First-principles data

Crystal & Symmetry & Method & Result \\
\hline
CdZn3S4 & R3m & PET-MAD-S 1.6 (machine-learned potential) & conventional cell volume (hexagonal axes) 502.2 Å³; number of formula units Z 3 \\
2H-AgCoO2 & P63/mmc & DFT (PBEsol) & volume of the conventional unit cell (8 atoms) 85.55 Å³; volume per atom 10.69 Å³ \\
CaLaPdAu & F-43m & DFT (PBEsol) & unit cell volume (16 atoms) 373.9 Å³ \\
Cs7V2F11 & I4/mmm & r²SCAN+U & cell volume (Z = 2) 862.0 Å³ \\
ZnIn2S2Se2 & P1 & PET-OMat-S+D3(BJ) (machine-learned potential) & unit cell volume 175.8 Å³; number of formula units Z 1 \\
W2TeO9 & P4/mmm & r2SCAN meta-GGA & cell volume (Z = 1) 163.2 Å³ \\
YSc2AlO6 & R3 & MACE-MPA-0 (machine-learned potential) & unit cell volume (hexagonal axes, Z = 3) 382.4 Å³ \\
Sb2GaP3 & R3 & r2SCAN meta-GGA & volume of the unit cell (hexagonal axes, Z = 6) 913.0 Å³ \\
ZrB8 & Cm & r2SCAN meta-GGA & conventional cell volume 1181 Å³; number of formula units Z 16 \\
Ca4H6O & P6_3mc & HSE06 hybrid DFT & volume of the conventional unit cell 311.5 Å³; number of formula units Z 2 \\
VNi2Ge & P2_1/m & r2SCAN meta-GGA & unit cell volume (Z = 2) 96.12 Å³; volume per atom 12.02 Å³ \\
Ag3Cu3Pt & Cmcm & EAM (force field) & conventional cell volume 401.5 Å³; number of formula units Z 4 \\
Ca3Ge & Pnma & r2SCAN meta-GGA & volume of the conventional unit cell (16 atoms) 512.8 Å³; volume per atom 32.05 Å³ \\
BaAl2Ge & C2/m & r2SCAN meta-GGA & cell volume V 4067 Å³; number of formula units Z 40 \\
LiSc2Ni & P4/mmm & PET-OMat-S (machine-learned potential) & volume of the unit cell 75.53 Å³; number of formula units Z 1 \\
IrCuAl2 & P4/mmm & DFT (PBEsol) & cell volume (4 atoms) 52.48 Å³; volume per atom 13.12 Å³ \\
RhBiSe & P213 & r²SCAN+D3(BJ)-ATM & cell volume V 251.9 Å³; number of atoms in the cell 12 \\
Mg3Ga4Al & Pmma & r2SCAN meta-GGA & unit cell volume 289.0 Å³; number of atoms in the cell 16 \\
Sn3Ge3Pb2 & R3m & HSE06 hybrid DFT & volume of the conventional unit cell (hexagonal axes, 24 atoms) 765.4 Å³ \\
Ti2Ta3WC3 & P3m1 & DFT (PBEsol) & cell volume (9 atoms) 117.3 Å³ \\
AuAlC2N4 & C2/m & DFT (PBE) & volume of the conventional unit cell 196.6 Å³; number of atoms in the cell 16 \\
SiN & Pnnm & r2SCAN meta-GGA & volume of the conventional unit cell 99.75 Å³; number of atoms in the cell 8 \\
Na2InGaSe4 & I-4 & DFT (PBEsol) & cell volume 448.0 Å³; number of formula units Z 2 \\
BaCaNI & R-3m & r²SCAN+rVV10 & volume of the conventional unit cell (hexagonal axes, Z = 12) 1272 Å³; volume per atom 26.49 Å³ \\
Nb11W & Immm & GFN1-xTB (tight binding) & unit cell volume 449.9 Å³; number of atoms in the cell 24; volume per atom 18.75 Å³ \\
C12H15NO5S & P2_1 & r²SCAN+rVV10 & unit cell volume 615.4 Å³; number of atoms in the cell 68 \\
B2AsSb & R3m & PET-OMAD-S (machine-learned potential) & conventional cell volume (hexagonal axes, Z = 3) 188.5 Å³ \\
BaThI6 & R3 & r2SCAN meta-GGA & unit cell volume (hexagonal axes, 24 atoms) 1286 Å³ \\
BaNi2Si & Pmmn & DFT (PBEsol) & conventional cell volume 153.6 Å³; number of atoms in the cell 8; volume per atom 19.20 Å³ \\
SrMgFe2 & I4/mmm & r2SCAN meta-GGA & cell volume V (160 atoms) 3864 Å³; volume per atom 24.15 Å³ \\
Cs3KAu2P2 & Pm & PET-MAD-S 1.6 (machine-learned potential) & unit cell volume 268.1 Å³; number of atoms in the cell 8; volume per atom 33.52 Å³ \\
Th2OsGe & P2_1/m & r²SCAN+rVV10 & unit cell volume (Z = 2) 196.6 Å³; volume per atom 24.58 Å³ \\